MgIr2Zn5 (space group Pmm2) by DFT (r2SCAN) → magnetic moment 0.00 μB/formula unit
In3Rh4Dy (space group No. 229) by DFT (r2SCAN) (remark: 4f moments left out) → magnetic moment 0.00 μB/formula unit
Ti3HfB4C2 (space group No. 160) by DFT (r2SCAN) → magnetic moment 0.00 μB/formula unit
tetragonal Mn2B by rVV10 (remark: in its own antiferromagnetic order) → magnetic moment 0.00 μB/formula unit
MnLa2Ba (space group No. 160) by DFT (LDA) (remark: doubtful: it relaxed to a cell whose proportions differ from the given one's by over 8%) → magnetic moment 0.00 μB/formula unit
Fe6N (space group P-31m) by DFT (r2SCAN) (remark: another spin order may be lower) → magnetic moment 16.52 μB/formula unit
SnAg4Eu (space group No. 216) by DFT (PBEsol) (remark: another spin order may be lower) → magnetic moment 6.91 μB/formula unit
Sn4VS8Se2 (space group No. 156) by DFT (LDA) (remark: another spin order may be lower) → magnetic moment 1.03 μB/formula unit
FeMnLa3S7 (space group No. 173) by DFT (r2SCAN) → magnetic moment 0.00 μB/formula unit
Y6Te2S (space group No. 14) by DFT (r2SCAN) → magnetic moment 0.00 μB/formula unit
RhFeLaGe2 (space group No. 119) by DFT (r2SCAN) → magnetic moment 0.00 μB/formula unit
VNbOF5 (space group No. 1) by r2SCAN+U (remark: the magnetic order is undecided) → magnetic moment 3.00 μB/formula unit